crystal & space group & method & result \\
\hline
Rh3PbGe2 & P21/c & DFT-r2SCAN & crystallographic density D$_x$ 10.93 g/cc; energy above the convex hull of competing phases 10 meV per atom; cohesive energy (E$_{coh}$) 4.93 eV atom⁻¹; electronic density of states at the Fermi level N(E$_F$) 0.34 per eV per atom \\
FFrI & No. 166 & r2SCAN+rVV10 & crystallographic density D$_x$ 4.94 g/cc \\